DFT results

r²SCAN+U run on SnCrSbO₆ in P-31c, #163 finished: magnetic moment = 0.00 μB/atom
r2SCAN run on IrLa₂Ca₂ in P4/mmm, #123 finished: states at the Fermi level per eV per atom of its element (Ca 3d) = 0.41, states at the Fermi level per eV per atom of its element (La 5d) = 0.98, states at the Fermi level per eV per atom of its element (La 4f) = 0.072, states at the Fermi level per eV per atom of its element (Ir 5d) = 0.12
r2SCAN run on GaAu₂LaGe in P4/nmm, #129 finished: shear modulus = 39.6 GPa, Young's modulus = 105 GPa, Poisson ratio = 0.33, density = 10.8 g/cm³, hydrostatic bulk modulus = 102 GPa, universal anisotropy index = 0.63
r2SCAN run on GaPd₄La₂Si₃ in P-4m2, #115, (112) face, terminated by PdSi over La₂Pd₂GaSi finished: work function = 3.72 eV
r²SCAN+U run on manganese(IV) oxide (MnO₂) in Pbcn, #60 finished: hole mass (along a) = 1.3 m_e, hole mass (along b) = 2.6 m_e, hole mass (along c) = 2.9 m_e
PBEsol run on Ba3SrGe2S8 in Pm, on the lattice of Ba3SrGe2Se8 finished: lowest optical phonon at the zone centre (negative if imaginary) = -53.45 cm⁻¹, mean electronic relative permittivity = 4.774, long-wavelength refractive index (mean over directions) = 2.185
r2SCAN run on NiPt in Pmma, at 9 GPa finished: magnetic moment = 0.65 μB/atom [experimental value: NiPt (disordered, Fm-3m) at ambient pressure: saturation moment per atom 0.25 μB (disordered, vibrating sample magnetometer)]
r²SCAN + SOC run on rubidium diuranate (Rb₂U₂O₇) in P2₁/c, #14, conduction-band electrons finished: highest power factor over relaxation time (300 K) = 7.6 ×10¹⁰ W/(m K² s), highest power factor over relaxation time (600 K) = 11 ×10¹⁰ W/(m K² s), highest power factor over relaxation time (900 K) = 11 ×10¹⁰ W/(m K² s)
r²SCAN+rVV10 run on MoV₂NbTe₈ in Pmm2, #25 finished: calculated band gap = 0.00 eV
r2SCAN run on Ni2RhPtGe2 in P4mm finished: shear modulus = 60.9 GPa, Young's modulus = 166 GPa, Poisson ratio = 0.37, density = 11.7 g/cm³, hydrostatic bulk modulus = 207 GPa, universal anisotropy index = 0.57
r2SCAN run on Ru₄VGe₃ in I4/mmm, #139 finished: nearest neighbours (Ru–Ge) = 2.57 Å, nearest neighbours (V–Ru) = 2.61 Å
WC run on ReRh2 in Immm finished: formation energy = -0.13 eV/atom
r²SCAN+rVV10 run on BaHfSe3 in P63/mmc finished: interband ε2 (0.5 eV) = 2.8, interband ε2 (0.75 eV) = 2.7, interband ε2 (1 eV) = 11, interband ε2 (1.25 eV) = 5.8, interband ε2 (1.5 eV) = 2.3, interband ε2 (2 eV) = 1.8
r2SCAN run on AuTm in Cmcm, #63 finished: interband ε2 (0.5 eV) = 62, interband ε2 (0.75 eV) = 51, interband ε2 (1 eV) = 41, interband ε2 (1.25 eV) = 37, interband ε2 (1.5 eV) = 25, interband ε2 (2 eV) = 15
r2SCAN run on NbTa₁₄Hf in Cmmm, #65 finished: interband ε2 (0.5 eV) = 66, interband ε2 (0.75 eV) = 20, interband ε2 (1 eV) = 12, interband ε2 (1.25 eV) = 10, interband ε2 (1.5 eV) = 8.6, interband ε2 (2 eV) = 6.0
MACE-MPA-0 (machine-learned potential) run on ZnCd₂CaSe₄ in R3m, #160 finished: volume = 30.1 Å³/atom